DFT results

DFT-r2SCAN gives Co6ZrYB4 [Pmmm, no. 47] a magnetic moment of 0.27 μB per formula unit.
DFT-HSE06 predicts that BiSbScFeO6 [R3, no. 146] (remark: another spin order may be lower) has a magnetic moment of 5.0 μB per formula unit.
PBEsol+U+SOC predicts that CuHoAs2 [P4/nmm, no. 129] (remark: other calculations of this phase find no net moment) has a magnetic moment of 3.85 μB per formula unit.
DFT-r2SCAN gives Ga4NiMn7V4 [P-43m, no. 215] (remark: doubtful; another spin order may be lower) a magnetic moment of 14.03 μB per formula unit.
DFT-r2SCAN gives NbTi2Te4 [C2/m, no. 12] (remark: another spin order may be lower) a magnetic moment of 3.06 μB per formula unit.
DFT-r2SCAN gives GaInCuO4 [P2/m, no. 10] a magnetic moment of 0.00 μB per formula unit.
DFT-PBEsol gives Heusler MnCo2Ti [Fm-3m, no. 225] a magnetic moment of 4.89 μB per formula unit.
DFT-r2SCAN predicts that Ag3V [P6_3/mmc, no. 194] has a magnetic moment of 0.00 μB per formula unit.
r²SCAN+rVV10 gives Nb12TiSe25 [Pm, no. 6] (remark: the magnetic order is undecided) a magnetic moment of 7.97 μB per formula unit.
RPBE gives Na2Ti2Sb2O [I4/mmm] (remark: in its own antiferromagnetic order) a magnetic moment of 0.00 μB per formula unit.
DFT-r2SCAN gives Cd2Ba [Imma, no. 74] a magnetic moment of 0.00 μB per formula unit.
WC gives Fe6Co2PdNi [P4mm] (remark: another spin order may be lower) a magnetic moment of 20.31 μB per formula unit.
DFT-r2SCAN predicts that LaB6H [P4/mmm, no. 123] has a magnetic moment of 0.00 μB per formula unit.
r²SCANh predicts that wurtzite LiBr [P63mc] has a magnetic moment of 0.00 μB per formula unit.
vdW-DF2 predicts that trimanganese tetroxide [I4_1/amd, no. 141] (remark: in its own antiferromagnetic order) has a magnetic moment of 0.00 μB per formula unit.
DFT-r2SCAN predicts that FeMn [P4/nmm, no. 129] (remark: other calculations of this phase find no net moment) has a magnetic moment of 3.46 μB per formula unit.
DFT-r2SCAN gives Zn3CuRb2F12 [P2_1/m, no. 11] a magnetic moment of 1.19 μB per formula unit.
DFT-r2SCAN gives NiMgLi2O4 [I4/mmm, no. 139] a magnetic moment of 0.00 μB per formula unit.
DFT (LDA) gives CaCu2Zn3O6 [P31m] (remark: another spin order may be lower) a magnetic moment of 2.05 μB per formula unit.
r²SCAN+rVV10 gives rubidium hexafluoroarsenate [R-3, no. 148] a magnetic moment of 0.00 μB per formula unit.
r²SCAN+U predicts that sodium tetrachlorocobaltate [Fd-3m, no. 227] has a magnetic moment of 0.00 μB per formula unit.
DFT-r2SCAN gives La2Co6Al27 [R-3m] a magnetic moment of 0.00 μB per formula unit.
DFT-r2SCAN predicts that SrEu3O4 [Pm-3m] has a magnetic moment of 20.97 μB per formula unit.
HSE06+D3 predicts that α-iron sesquioxide [R-3c, no. 167] has a magnetic moment of 0.00 μB per formula unit.
DFT-r2SCAN predicts that SnNb2TaC2 [P6_3/mmc, no. 194] has a magnetic moment of 0.00 μB per formula unit.
DFT-r2SCAN predicts that Ru3Mg2LaSi3 [P4/nmm, no. 129] has a magnetic moment of 0.00 μB per formula unit.
DFT-r2SCAN gives CaTi2O5 [P-1] a magnetic moment of 0.00 μB per formula unit.
DFT-PBEsol predicts that CsCl-type MnNi has a magnetic moment of 4.30 μB per formula unit.
DFT-r2SCAN predicts that Ca2In [Pnma] has a magnetic moment of 0.00 μB per formula unit.
DFT-PBEsol gives MnRh2Al4 [R-3m] (remark: other calculations of this phase find no net moment) a magnetic moment of 3.02 μB per formula unit.
r²SCAN+rVV10 predicts that Cd4Se3S [Pmn21] has a magnetic moment of 0.00 μB per formula unit.
r²SCAN+rVV10 predicts that lanthanum monobromide [P-6m2, no. 187] has a magnetic moment of 0.00 μB per formula unit.